We ran r²SCAN on Gd3Co3Ga in Cmcm and found that its minimum Co–Co interatomic distance is 2.32 Å, its first-neighbor distance r(Co–Ga) is 2.49 Å and its first-neighbor distance r(Gd–Co) is 2.84 Å.
When HoHO in F-43m is calculated with r²SCAN (remark: signs depend on the cell's orientation), the lattice contribution to the linear electro-optic coefficient r41 is -1.80 pm/V.
When a neutral Sn-site vacancy in a sheet of LiSnBr3 (simulation box of 20 atoms) is calculated with LDA (remark: doubtful), the valence band maximum below the vacuum level is 6.2 eV.
When Cu2PdSn in Pmmn is calculated with r²SCAN, the Cu 3d contribution to N(E_F) in states per eV per Cu atom is 0.11, the Pd 4d contribution to N(E_F) in states per eV per Pd atom is 0.24, the Sn 5s contribution to N(E_F) in states per eV per Sn atom is 0.11 and the Sn 5p contribution to N(E_F) in states per eV per Sn atom is 0.47.
When ZrPd7As2 in I4/mmm is calculated with PET-OMat-S (machine-learned potential), the E_form is -0.6 eV atom⁻¹.
When hole carriers in Ba4YSbO8 in Cmmm is calculated with HSE06+SOC (remark: The holes are so heavy that they may hop rather than move in bands, which the calculation assumes), the thermoelectric power (TEP) at 600 K with doping of 1e+18 per cubic centimetre is 777 uV/K, the thermoelectric power (TEP) at 600 K with doping of 1e+19 per cubic centimetre is 578 uV/K, the thermoelectric power (TEP) at 600 K with doping of 1e+20 per cubic centimetre is 381 uV/K and the thermoelectric power (TEP) at 600 K with doping of 1e+21 per cubic centimetre is 190 uV/K.
We ran r²SCAN on Zr3Ir2 in P-3m1 and found that its E_form is -0.8 eV atom⁻¹.
When C12H17N4O6P in Pmn2_1 is calculated with r2SCAN+rVV10, the oxygen 2p occupation number per atom is 4.9, the centroid of the occupied O 2p PDOS (E_VBM = 0) is -2.38 eV, the nitrogen 2p occupation number per atom is 3.8 and the centroid of the occupied N 2p PDOS (E_VBM = 0) is -5.45 eV.
When MgZr2N3 in Immm is calculated with r2SCAN, for the best-conducting or the mean polarisation, the E_pl of the lowest plasmon mode (best-conducting or average polarization) is 2.14 eV.
We ran HSE on CaAg2GaF8 in P2/m and found that its magnitude of the largest Ag magnetic moment within atomic spheres is 0.33 μ_B and its magnitude of the largest F magnetic moment within atomic spheres is 0.12 μ_B.
When interstitial Tm in Tm6UO12 in R-3 is calculated with r2SCAN with HSE06 band edges (remark: further charges may be stable), the zero-phonon line for hole capture in charge state +2 is 2.10 eV, the Franck–Condon shift for hole capture at charge +2 is 0.69 eV, the mean phonon energy of the q → q + 1 hole-capture transition with q = +2 is 76 meV, the lower-bound Huang-Rhys factor for capture of a hole by the defect with charge +2 is 9.0, the classical activation energy for non-radiative capture of a hole by the defect with charge +2 is 0.72 eV and the emission peak energy for radiative hole capture in charge state +2 is 1.41 eV.
When K2NHS2O6 (dipotassium imidodisulfate) in C2/c is calculated with r²SCAN (remark: has imaginary modes), the high-frequency dielectric constant ε_∞ is 2.32, the optical index n is 1.52, the Δn is 0.037, the optical reflectivity at photon energies below E_g is 0.043, the electronic contribution to the polarizability is 12.1 Å³ per formula unit and the ω_LO,max is 3555 1/cm.
We ran HSE06+SOC on CB electrons in InGa2AlO6 in C2/c and found that its thermoelectric power (TEP) at 900 K with doping of 1e+18 per cubic centimetre is -482 uV/K, its thermoelectric power (TEP) at 900 K with doping of 1e+19 per cubic centimetre is -287 uV/K and its thermoelectric power (TEP) at 900 K with doping of 1e+20 per cubic centimetre is -117 uV/K.
We ran r2SCAN with HSE06 band edges on a F-site vacancy in Li2HfF6 (lithium hexafluorohafnate) in P-31m (remark: further charges may be stable) and found that its zero-phonon line for hole capture in charge state 0 is 7.58 eV, its Franck–Condon shift for hole capture at charge 0 is 1.89 eV, its mean phonon energy of the q → q + 1 hole-capture transition with q = 0 is 49 meV, its lower-bound Huang-Rhys factor for capture of a hole by the defect with charge 0 is 38.3, its classical activation energy for non-radiative capture of a hole by the defect with charge 0 is 4.27 eV and its emission peak energy for radiative hole capture in charge state 0 is 5.69 eV.
We ran PBEsol+D3(BJ) on BaMgB2O5 in C2 and found that its CBM effective mass is 0.51 m₀.
When Al2WO5 in P-1 is calculated with HSE, the cell volume per atom is 11 A^3/atom.
We ran r²SCAN on Sc2TeS in R3m and found that its ρλ figure of merit along the worst transport axis is 232 ×10⁻¹⁶ Ω m².
When Ca2Ni7GaP3 in I-4m2 is calculated with r²SCAN (remark: metallic, and in good metals electrons carry most of the heat), the K/μ is 2.38, the longitudinal acoustic velocity is 6.02 km s⁻¹, the transverse speed of sound is 3.12 km s⁻¹, the mean sound velocity v_m is 3.49 km s⁻¹, the θ_D is 434 K and the minimum lattice thermal conductivity κ_min is 1.2 W m-1 K-1.
When MoNi2Rh in I-4m2 is calculated with r²SCAN, the color coordinate L* is 84, the colour parameter a* is 1, the CIELAB b* is -6 and the C* value in CIELAB color space is 6.
When NiPtO4 in Cmmm (absolute temperature 600 K) is calculated with r2SCAN+U, the a-axis lattice thermal conductivity is 15 W m-1 K-1, the κ_L along b is 7.5 W m-1 K-1 and the lattice thermal conductivity along [001] is 40 W m-1 K-1.
When Nb4VC5 in I4/m is calculated with r²SCAN, the maximum on-site magnetic moment is 0.99 μ_B, the J_s is 0.00 T, the absolute DOS spin polarization at E_F is 0.00 % and the energy by which FM order is favored over the best competing order is -61 meV per magnetic atom.
We ran r²SCAN on MgSbAsO6 in P-31c (absolute temperature 600 K) and found that its phonon thermal conductivity is 5.5 W m-1 K-1, its isotopically pure κ_ph is 5.5 W m-1 K-1, its κ_L at 100 nm grain size is 4.3 W m-1 K-1, its lattice component of thermal diffusivity is 1.6 mm²/s, its C_V/V is 3.47 MJ/(m³ K) and its heat-capacity-weighted anharmonic linewidth-to-frequency ratio in percent is 2.6.
We ran r²SCAN on the (110) surface of CaCu4Al8 in I4/mmm (ending in 2 Al over 2 Al and 2 Cu and, on the other side, ending in CaCu2 over 2 Al) and found that its average surface energy is 1.29 J/m^2 and its tensile surface stress averaged over both faces and all in-plane directions is 1.3 N/m.
We ran HSE06+SOC on CB electrons in CuGa5S8 in P-42m and found that its thermoelectric power (TEP) at 900 K with doping of 1e+18 per cubic centimetre is -491 uV/K, its thermoelectric power (TEP) at 900 K with doping of 1e+19 per cubic centimetre is -301 uV/K and its thermoelectric power (TEP) at 900 K with doping of 1e+20 per cubic centimetre is -160 uV/K.
When SbSeI in Pnma is calculated with HSE, the calculated bandgap is 2.0 eV. As measured, it has a band gap of 1.7 eV (single crystal, indirect).
We ran r²SCAN on Y2Ir3Cu in R-3m and found that its ρλ figure of merit along the worst transport axis is 12.9 ×10⁻¹⁶ Ω m².
When a (111) slab of NiS6F2 in C2/m (terminated by F (out of SF), with Ni, F (out of SF) and S beneath and, on the other side, S-terminated, with S, S (out of SF), S (out of SF) and S beneath) is calculated with r2SCAN+rVV10, the average surface energy is 0.41 J/m^2, the bulk CBM minus lowest unoccupied surface-state energy is 0.51 eV and the tensile surface stress averaged over both faces and all in-plane directions is 0.1 N/m.
When TiPoO4 in I4_1/a is calculated with r2SCANh, the calculated bandgap is 3.8 eV.
When GeB4O7 in Pmn2_1 (absolute temperature 600 K) is calculated with r²SCAN, the frequency at 50% cumulative lattice thermal conductivity for 100 nm grains is 157 1/cm and the frequency at 90% cumulative lattice thermal conductivity for 100 nm grains is 616 1/cm.
When I-42d CuAlSe2(101) on Fd-3m Si(100), fit 4 is calculated with r2SCAN+rVV10 with HSE06 band edges, the valence band step from Si to CuAlSe2 is -0.696 eV and the conduction band step from Si to CuAlSe2 is 0.498 eV.
When a slab model of the (110) surface of CaScZnGa (≈7 Å thick, Ca → Ba substitution at the outermost Ca sites) is calculated with HSE, the calculated bandgap is 0.0 eV.
When a H-for-O substitution in amorphous Hf16.67Si16.67O66.67 (at.%) (average over sites) is calculated with HSE (remark: this method failed its lab check; a learned potential made the glass), the (0/+) defect level above the top of the valence band is 4.67 eV, the (0/+) defect level below the bottom of the conduction band is 1.27 eV, the (-/0) defect level above the top of the valence band is 4.44 eV, the (-/0) defect level below the bottom of the conduction band is 1.50 eV, the (-/+) defect level above the top of the valence band is 4.55 eV and the (-/+) defect level below the bottom of the conduction band is 1.38 eV.